DFT results

When A15 Mo3Al in Pm-3n is calculated with PBE, the unit cell volume is 122.5 Å³ and the number of atoms in the cell is 8.
We ran r2SCAN+rVV10 on Be2F5Tl in P31m, trigonal and found that its unit cell volume is 103.1 Å³ and its number of atoms in the cell is 8.
When gamma′-GaSe in R-3m is calculated with HSE06+D3, the volume of the conventional unit cell (hexagonal axes, Z = 6) is 285.6 Å³ and the volume per atom is 23.80 Å³.
We ran GAM on HfPd2Mg in P63/mmc and found that its conventional cell volume (Z = 2) is 147.5 Å³ and its volume per atom is 18.44 Å³.
We ran SevenNet-0 (machine-learned potential) on Cl3CsLi2 in P-4m2, tetragonal and found that its unit cell volume is 156.8 Å³, its number of atoms in the cell is 6 and its volume per atom is 26.13 Å³.
We ran rVV10 on GeNi2O6 in C2/m, monoclinic and found that its unit cell volume (18 atoms) is 189.3 Å³ and its volume per atom is 10.52 Å³.
We ran WC on SiSn in P3m1, trigonal and found that its volume of the conventional unit cell is 161.2 Å³, its number of formula units Z is 3 and its volume per atom is 26.86 Å³.
When MgPd5Zn2 in I4/mmm, tetragonal is calculated with PET-OMAD-S (machine-learned potential), the unit cell volume is 229.4 Å³ and the number of formula units Z is 2.
When FeO6Sb2Sr in R3, rhombohedral is calculated with MACE-MPA-0 (machine-learned potential), the unit cell volume (hexagonal axes) is 478.4 Å³ and the number of formula units Z is 3.
When HfSnO4 in R-3m is calculated with CHGNet 0.3.0 (machine-learned potential), the conventional cell volume (hexagonal axes, Z = 3) is 200.1 Å³.
We ran PET-OMat-S (machine-learned potential) on CoNi in Pm-3m, cubic and found that its unit-cell volume (2 atoms) is 21.89 Å³.
When LaPbSn2 in P4/mmm, tetragonal is calculated with PET-OMAD-S (machine-learned potential), the unit cell volume is 110.4 Å³ and the number of formula units Z is 1.
We ran PBEsol on AuLi3Te2 in I4132, cubic and found that its volume of the unit cell is 1063 Å³ and its number of atoms in the cell is 48.
When Rb2PbI4 in C2/m is calculated with PBEsol, the unit cell volume (Z = 2) is 612.8 Å³.
We ran rev-vdW-DF2 on Ga3InSTe3 in Cm, monoclinic and found that its volume of the unit cell is 475.6 Å³ and its number of formula units Z is 2.
We ran r²SCAN on Cu2GaSr in C2/m, monoclinic and found that its cell volume V is 165.9 Å³ and its number of formula units Z is 2.
We ran r2SCAN+rVV10 on Cr3Cu2S8Ta in R-3m, rhombohedral (remark: not the ground state) and found that its unit cell volume (hexagonal axes) is 729.5 Å³, its number of formula units Z is 3 and its volume per atom is 17.37 Å³.
When CaPdPtSc in F-43m, cubic is calculated with r²SCAN, the cell volume V (16 atoms) is 305.3 Å³.
We ran r2SCAN+rVV10 on Pb2(CO3)F2 in C2 and found that its volume of the unit cell is 233.3 Å³ and its number of formula units Z is 2.
We ran r2SCAN+rVV10 on Cd3Mg3Se4Te2 in P-4m2, tetragonal and found that its volume of the conventional unit cell is 354.2 Å³ and its number of atoms in the cell is 12.
We ran MACE-MPA-0+D3(BJ) (machine-learned potential) on GaInLu2O6 in R3, rhombohedral and found that its cell volume V (hexagonal axes) is 369.6 Å³ and its number of formula units Z is 3.
We ran PET-OMat-S (machine-learned potential) on HgMg3SeTe3 in R3m, rhombohedral and found that its unit-cell volume (hexagonal axes, 24 atoms) is 796.9 Å³.
We ran r²SCAN on O4Rb4Ti in P-1, triclinic and found that its unit cell volume (Z = 2) is 385.7 Å³.
When La4RhCl5 in Immm is calculated with r2SCAN+rVV10, the cell volume V is 555.8 Å³ and the number of atoms in the cell is 20.
When Pt in Fm-3m is calculated with EAM (force field), the cell volume V (4 atoms) is 60.24 Å³ and the volume per atom is 15.06 Å³.
We ran r²SCAN on AcMgAgAs2 in P3m1 and found that its volume of the unit cell (Z = 1) is 126.5 Å³ and its volume per atom is 25.31 Å³.
When Al2MnRu3 in P4/mmm, tetragonal is calculated with MACE-MPA-0 (machine-learned potential) (remark: not the ground state), the unit cell volume is 80.74 Å³, the number of atoms in the cell is 6 and the volume per atom is 13.46 Å³.
When Co2LuSi2 in I4/mmm, tetragonal is calculated with r²SCAN, the unit cell volume (Z = 2) is 138.9 Å³ and the volume per atom is 13.89 Å³.
When Co5IrMo2 in Amm2, orthorhombic is calculated with rev-vdW-DF2, the cell volume (Z = 2) is 190.7 Å³.
When RhV in Pmma, orthorhombic is calculated with HSE03, the unit cell volume is 53.21 Å³ and the number of atoms in the cell is 4.
We ran r2SCAN+D3(BJ) on Bi2Sb4SeTe8 in Cm, monoclinic and found that its conventional cell volume (30 atoms) is 987.2 Å³ and its volume per atom is 32.91 Å³.
When AsF3O4Sn3 in R3, rhombohedral is calculated with PBEsol, the unit cell volume (hexagonal axes) is 596.1 Å³, the number of atoms in the cell is 33 and the volume per atom is 18.06 Å³.